Computed values

formula & method & remark & result \\
\hline
amorphous S₀.₈₅Ge₀.₁Si₀.₀₅ & r2SCAN+rVV10 & a learned potential made the glass; this method failed its lab check; its conductivities tend to be low & κAF at 600 K 0.167 W/mK \\
amorphous La₀.₅Hf₀.₄Pb₀.₁O₁.₆₅ & r2SCAN+rVV10 & a learned potential made the glass; this method failed its lab check; its conductivities tend to be low & κAF at 100 K 0.392 W/mK; κAF at 150 K 0.518 W/mK; κAF at 200 K 0.605 W/mK; κAF at 250 K 0.664 W/mK; κAF at 400 K 0.751 W/mK; κAF at 500 K 0.776 W/mK \\
amorphous Te₀.₄₅Sb₀.₂₈Ge₀.₂₁Si₀.₀₆ & r2SCAN+rVV10 & a learned potential made the glass; this method failed its lab check; its conductivities tend to be low & κAF at 600 K 0.145 W/mK \\
amorphous In32Zn30Zr23Hf15 oxide & r2SCAN+rVV10 & a learned potential made the glass; this method failed its lab check; its conductivities tend to be low & κAF at 600 K 0.971 W/mK \\
amorphous Zr₀.₉₁Y₀.₀₉O₁.₉₆ & r2SCAN+rVV10 & a learned potential made the glass; this method failed its lab check; its conductivities tend to be low & κAF at 100 K 0.513 W/mK; κAF at 150 K 0.738 W/mK; κAF at 200 K 0.897 W/mK; κAF at 250 K 1.01 W/mK; κAF at 400 K 1.17 W/mK; κAF at 500 K 1.22 W/mK \\
amorphous Al₀.₅₄La₀.₃₁Si₀.₁₅O₁.₅₇ & r2SCAN+rVV10 & a learned potential made the glass; this method failed its lab check; its conductivities tend to be low & κAF at 100 K 0.389 W/mK; κAF at 150 K 0.552 W/mK; κAF at 200 K 0.669 W/mK; κAF at 250 K 0.753 W/mK; κAF at 400 K 0.891 W/mK; κAF at 500 K 0.936 W/mK \\
amorphous Zn₀.₅₈Sn₀.₂₄Mg₀.₁₈O₁.₂₄ & r2SCAN+rVV10 & a learned potential made the glass; this method failed its lab check; its conductivities tend to be low & κAF at 100 K 0.442 W/mK; κAF at 150 K 0.585 W/mK; κAF at 200 K 0.685 W/mK; κAF at 250 K 0.753 W/mK; κAF at 400 K 0.857 W/mK; κAF at 500 K 0.887 W/mK \\
amorphous Ti₀.₆₇Nb₀.₂₇Ta₀.₀₆O₂.₁₇ & r2SCAN+rVV10 & a learned potential made the glass; this method failed its lab check; its conductivities tend to be low & κAF at 100 K 0.469 W/mK; κAF at 150 K 0.671 W/mK; κAF at 200 K 0.818 W/mK; κAF at 250 K 0.925 W/mK; κAF at 400 K 1.10 W/mK; κAF at 500 K 1.16 W/mK \\
amorphous Hf₀.₇Ba₀.₁₈Ti₀.₁₂O₁.₈₂ & r2SCAN+rVV10 & a learned potential made the glass; this method failed its lab check; its conductivities tend to be low & κAF at 600 K 0.797 W/mK \\